Computed values

| Compound | Symmetry | Method | Total spin moment per formula unit [μB] |
|---|---|---|---|
| cesium niobium molybdenum oxide CsNbMoO6 | Imma | HSE06 | 0.00 |